Simulation summary

Task: estimate the r2SCAN+rVV10 result for SrAs$_2$S$_4$ (P1, triclinic).
Answer: energy above the convex hull 63 meV per atom, cohesive energy of the solid 3.70 eV atom⁻¹ and ρ 3.41 g/cm^3

Q: What does r2SCAN+rVV10 give for C16H16N4OS (P-1)?
A: The energy above the convex hull is 226 meV per atom, the cohesive energy of the solid is 4.94 eV atom⁻¹ and the ρ is 1.40 g/cm^3.

Q: What does r2SCAN meta-GGA give for BiCmV2O8 (I-4m2)?
A: The energy above the convex hull is 2 meV per atom, the cohesive energy of the solid is 5.82 eV atom⁻¹, the ρ is 6.64 g/cm^3, the net magnetic moment is 7 μB per formula unit and the formation enthalpy with spin-orbit coupling is -2.588 eV atom⁻¹.

Q: What does r2SCAN meta-GGA give for YScN2 (R-3m)?
A: The energy above the convex hull is 59 meV per atom, the cohesive energy of the solid is 6.44 eV atom⁻¹ and the ρ is 5.17 g/cm^3.

Q: What does r2SCAN meta-GGA give for KBeP$_3$O$_9$ (P2$_1$2$_1$2$_1$, orthorhombic)?
A: The energy above the convex hull is 0.0 meV per atom, the cohesive energy of the solid is 5.37 eV atom⁻¹ and the ρ is 2.44 g/cm^3.

Q: What does r2SCAN+rVV10 give for K$_2$Tl$_3$Cl$_5$ (C2/m, monoclinic)?
A: The energy above the convex hull is 67 meV per atom, the cohesive energy of the solid is 3.12 eV atom⁻¹, the ρ is 4.66 g/cm^3 and the formation enthalpy with spin-orbit coupling is -1.526 eV atom⁻¹.

Task: estimate the r2SCAN+U result for NaMgNiAtO$_6$ (P312, trigonal).
Answer: energy above the convex hull 108 meV per atom, ρ 4.87 g/cm^3 and formation enthalpy with spin-orbit coupling -1.194 eV atom⁻¹

Q: What does r2SCAN+rVV10 give for Cs$_3$Cd$_2$Br$_7$ (I4/mmm, tetragonal)?
A: The energy above the convex hull is 7 meV per atom, the cohesive energy of the solid is 2.86 eV atom⁻¹ and the ρ is 4.57 g/cm^3.

Q: What does r2SCAN+U give for LaPu$_2$O$_6$ (Cm, monoclinic)?
A: The energy above the convex hull is 35 meV per atom and the ρ is 9.79 g/cm^3.

Task: estimate the r2SCAN+rVV10 result for Tl$_3$LaSb$_2$Te$_6$ (C2/m, monoclinic).
Answer: energy above the convex hull 19 meV per atom, cohesive energy of the solid 3.25 eV atom⁻¹, ρ 7.01 g/cm^3 and formation enthalpy with spin-orbit coupling -0.551 eV atom⁻¹

Task: estimate the r2SCAN+rVV10 result for CsCuTe$_3$ (C2/c, monoclinic).
Answer: energy above the convex hull 60 meV per atom, cohesive energy of the solid 2.93 eV atom⁻¹, ρ 5.50 g/cm^3 and formation enthalpy with spin-orbit coupling -0.448 eV atom⁻¹

Q: What does r2SCAN meta-GGA give for NaSrLaH$_6$ (P3, trigonal)?
A: The energy above the convex hull is 10 meV per atom, the cohesive energy of the solid is 2.90 eV atom⁻¹ and the ρ is 3.39 g/cm^3.

Q: What does r2SCAN+U give for Cu$_2$FeAsO$_6$ (P1, triclinic)?
A: The energy above the convex hull is 101 meV per atom and the ρ is 5.98 g/cm^3.

Task: estimate the r2SCAN+rVV10 result for RbNaSe$_3$ (Cmc2$_1$, orthorhombic).
Answer: energy above the convex hull 24 meV per atom, cohesive energy of the solid 2.88 eV atom⁻¹ and ρ 3.92 g/cm^3

Q: What does r2SCAN+rVV10 give for Ag$_2$Cl$_{13}$ (P$\bar{1}$, triclinic)?
A: The energy above the convex hull is 61 meV per atom, the cohesive energy of the solid is 1.85 eV atom⁻¹ and the ρ is 2.85 g/cm^3.

Q: What does r2SCAN meta-GGA give for SrEu$_2$Ti$_2$O$_7$ (I4/mmm, tetragonal)?
A: The energy above the convex hull is 0.0 meV per atom, the cohesive energy of the solid is 6.36 eV atom⁻¹ and the ρ is 6.52 g/cm^3.